Simulation summary

[r2SCAN] PdPt4Sb [P-1, triclinic], 121Sb Mössbauer effect: δ_IS (Sb, rel. to InSb) = 1.42 mm/s, signed quadrupole coupling constant (QCC) of Sb = 4.27 mm/s, main component V_zz of the EFG tensor at Sb = -9.75 ×10²¹ V/m², electric field gradient asymmetry η at the antimony nucleus = 0.49